Simulation summary

CdRu₂O₄ (#141) was studied in r2SCAN, where its unit cell volume (Z = 4) equals 330.1 Å³ and its volume per atom equals 11.79 Å³.

LiCu₇P₈N₁₆ (#82) was studied in B3LYP, where its unit cell volume (64 atoms) equals 629.8 Å³ and its volume per atom equals 9.840 Å³.

Within rVV10, Bi2S3 (R-3m) is found to have a volume of the unit cell (hexagonal axes, Z = 3) of 400.3 Å³.

Zr2PdAl2 (P4/mbm) was studied in r2SCAN, where its unit cell volume equals 184.5 Å³ and its number of formula units Z equals 2.

PbSn₃S₈ (#65) was studied in PBEsol, where its volume of the unit cell (Z = 2) equals 575.3 Å³.

Nb2Re2Se7Te (Pm) was studied in PBE+D3(BJ), where its volume of the unit cell equals 248.2 Å³, its number of formula units Z equals 1 and its volume per atom equals 20.68 Å³.

Y₂CmN₃ (#164) was studied in r2SCAN, where its cell volume (6 atoms) equals 90.66 Å³ and its volume per atom equals 15.11 Å³.

diiron trioxide (Fe₂O₃) (#187) was studied in r2SCAN+U, where its cell volume (20 atoms) equals 328.8 Å³.

Within PBEsol, BeZnGe₂As₂P₂ (#5) is found to have a unit cell volume (Z = 2) of 316.1 Å³ and a volume per atom of 19.76 Å³.

Within r2SCAN, ordered Si₀.₅Ge₀.₅ (#160) is found to have a cell volume V (hexagonal axes, 42 atoms) of 894.6 Å³.

Within rSCAN, CaMg (#221) is found to have a unit cell volume of 63.00 Å³ and a number of formula units Z of 1.

Within LDA, Sr₄CdPbP₂As₂ (#6) is found to have a unit-cell volume of 274.5 Å³ and a number of formula units Z of 1.

Within PBEsol, ordered SrZr₀.₅Hf₀.₅O₃ (#87) is found to have a cell volume of 270.5 Å³ and a number of atoms in the cell of 20.

Within r2SCAN, MnCuZnGa (#47) is found to have a unit cell volume (4 atoms) of 53.68 Å³.

Ga4Al2P3As3 (P-4m2) was studied in LDA, where its unit cell volume (Z = 1) equals 251.9 Å³.

Mg2Ir3Sb (P-3m1) was studied in PET-MAD-S 1.6 (machine-learned potential), where its cell volume V equals 92.03 Å³ and its number of atoms in the cell equals 6.

Within PBEsol, Cs₂Rb₂Cd₄SbAs₃ (#107) is found to have a unit-cell volume of 743.3 Å³ and a number of formula units Z of 2.

RbSrInP₂ (#115) was studied in PET-MAD-S 1.6 (machine-learned potential), where its unit cell volume (5 atoms) equals 186.9 Å³.

Within PBEsol, LuSeF (#194) is found to have a unit cell volume of 102.5 Å³, a number of formula units Z of 2 and a volume per atom of 17.09 Å³.

Bi₂Ge₃O₉ (#176) was studied in r2SCAN+rVV10, where its volume of the conventional unit cell equals 410.5 Å³ and its number of atoms in the cell equals 28.

Mg2Hf4TiNbN8 (I4/mmm) was studied in r2SCAN, where its unit cell volume equals 348.5 Å³, its number of formula units Z equals 2 and its volume per atom equals 10.89 Å³.

ZrTa₂Ti₃Ge₂Si (#38) was studied in PBEsol, where its unit cell volume equals 293.3 Å³, its number of formula units Z equals 2 and its volume per atom equals 16.29 Å³.

Within r2SCAN, GeAs (C2/m) is found to have a unit cell volume (24 atoms) of 622.1 Å³ and a volume per atom of 25.92 Å³.

Within PET-OMat-S+D3(BJ) (machine-learned potential), indium(II) telluride (InTe) (#187) is found to have a unit cell volume (Z = 4) of 281.7 Å³.